Computed values

Ba3Ti2SnO9 (No. 38) by SevenNet-l3i5 (machine-learned potential) => unit-cell volume (30 atoms) 410.2 Å³
ordered ZnSe0.8Te0.2 (No. 119) by PET-OMAD-S+D3(BJ) (machine-learned potential) => unit-cell volume 453.7 Å³, number of atoms in the cell 20, volume per atom 22.69 Å³
AuSbTe2 (No. 160) by PET-MAD-S 1.6 (machine-learned potential) => unit-cell volume (hexagonal axes) 331.6 Å³, number of atoms in the cell 12
SrScRh2 (P4/mmm) by DFT-r2SCAN => unit-cell volume 78.16 Å³, number of atoms in the cell 4
SrCo2Sn2 (No. 139) by DFT-PBEsol => unit-cell volume 203.9 Å³, number of formula units Z 2
α-Zr (No. 194) by revTPSS => unit-cell volume (2 atoms) 45.75 Å³
V3Cu (No. 65) by r²SCAN+D3(BJ) => unit-cell volume (Z = 2) 99.92 Å³
Mo4Cr9 (No. 166) by r²SCAN+rVV10 => unit-cell volume (hexagonal axes) 497.7 Å³, number of formula units Z 3
CsCl-type LuHg by DFT-r2SCAN => unit-cell volume (2 atoms) 47.36 Å³
HfTiB4 (No. 191) by DFT-r2SCAN => unit-cell volume 55.20 Å³, number of formula units Z 1, volume per atom 9.200 Å³
Pd2ZrSb (No. 194) by DFT-r2SCAN => unit-cell volume (Z = 2) 149.5 Å³
BaSm2Ti4O12 (Pm) by r²SCAN+D3 => unit-cell volume (171 atoms) 2066 Å³